At the r²SCAN+rVV10 level, P63/mmc Hf(10-11) on P-4m2 AlInP2(100) [zincblende (110)] shows a d_min (film–substrate) of 2.69 Å and an interface dipole barrier of -0.26 eV.

According to r²SCAN, orthorhombic CaTaNi10 (Pmmm, #47) has an electronic density of states at the Fermi level N(E_F) of 0.76 per eV per atom.

At the HSE12s level, tetragonal Mg2Cd3S5 (I-4m2, #119) shows a computed energy band gap of 2.96 eV.

At the r²SCAN+rVV10 level, Ag3SiTe3 (R-3) shows a net spin moment of 0.00 μ_B/atom.

At the r²SCAN level, trigonal SrAgPdF6 (P-31c, #163) shows a V_zz at the Ag nucleus of 2.41 ×10²¹ V/m², a η of the EFG at Ag of 0.00, a V_zz at the Sr nucleus of 7.56 ×10²¹ V/m², a η of the EFG at Sr of 0.00, an absolute value of the nuclear quadrupole coupling constant of strontium of 55.7 MHz and a maximum strontium nuclear quadrupole resonance (NQR) frequency of 9.29 MHz.

According to r²SCAN+U, orthorhombic LaBiMn2O6 (Pmc2_1, #26) has a La 5d PDOS per atom integrated over occupied states of 1.2, a centre of gravity of the occupied La 5d states with respect to the top of the valence band of -4.07 eV, a La 4f PDOS per atom integrated over occupied states of 0.2, a centre of gravity of the occupied La 4f states with respect to the top of the valence band of -3.07 eV, a Bi 6s PDOS per atom integrated over occupied states of 1.8 and a centre of gravity of the occupied Bi 6s states with respect to the top of the valence band of -9.45 eV.

According to LDA, AlB2-type ThAl2 has a net spin moment of 0.00 μ_B/atom.

In experiments on SnSe (Pnma), the Young's modulus is 26.4 GPa (ultrasonic pulse echo), the longitudinal speed of sound is 2730 m/s (ultrasonic pulse echo) and the transverse speed of sound is 1250 m/s (ultrasonic pulse echo). In experiments on SnSe (α, Pnma), the shear modulus is 16 GPa and the Poisson's ratio is 0.22. At the rev-vdW-DF2 level, rock-salt SnSe (Fm-3m) shows a Hill-averaged shear modulus G_H of 30.46 GPa, a Young's modulus (Voigt–Reuss–Hill average) of 76.26 GPa, a ΔE relative to Pnma of -2.37 meV atom⁻¹, a Poisson's ratio (Hill) of 0.252, a longitudinal sound velocity v_l (polycrystalline) of 3.913 km s⁻¹ and an aggregate shear-wave velocity V_S of 2.253 km s⁻¹.

According to r²SCAN with HSE06 band edges, La on Sr's site in SrSc2(SeO3)4 (P-1) has an ε(+/-) − E_v of 3.32 eV, an E_c − ε(+/-) of 2.31 eV, an ε(-/3-) − E_v of 3.91 eV and an E_c − ε(-/3-) of 1.72 eV.

At the r²SCAN level, La10Si8O3 (P6/mmm) shows an energy liberated by reaction with solid Al of 0.64 eV per Al atom and a mass of Al taken up in step 1 relative to initial sample mass of 13.0 %.

At the r²SCAN level, hexagonal DyMn6Ge6 (P6/mmm, #191) shows a stiffness coefficient c11 of 266 GPa, a stiffness coefficient c12 of 64.9 GPa, a stiffness coefficient c13 of 56.8 GPa, a stiffness coefficient c33 of 319 GPa and a stiffness coefficient c44 of 83.7 GPa.

According to PBEsol, the (110) surface plane of tetragonal Sr3CaS4 (P4/mmm, #123) (slab thickness = 11.8 Å) has a surface ionization energy of 4.60 eV.

At the r²SCAN+SOC level, orthorhombic PtGeTe (Pca2_1, #29) shows a VB spin splitting of 120 meV and a magnitude of the conduction-band spin splitting of 37 meV.

At the phonons at Γ and the response to a field (r²SCAN) level, monoclinic Cu3PSe3S (Cm, #8) shows a zero-frequency dielectric constant ε(0) given to AMSET of 14.3 and an effective polar phonon energy of 27 meV.

At the r²SCAN+SOC level, free carriers (electrons) in cubic spinel ZnAl2S4 shows a Seebeck coefficient at 900 K and a carrier concentration of 1e+18 cm⁻³ of -638 μV K⁻¹, a Seebeck coefficient at 900 K and a carrier concentration of 1e+19 cm⁻³ of -441 μV K⁻¹, a Seebeck coefficient at 900 K and a carrier concentration of 1e+20 cm⁻³ of -249 μV K⁻¹ and a Seebeck coefficient at 900 K and a carrier concentration of 1e+21 cm⁻³ of -96 μV K⁻¹.

At the r²SCAN level, Ta2VMo (P4/mmm) shows a ρλ along the worst axis of 11.3 ×10⁻¹⁶ Ω m².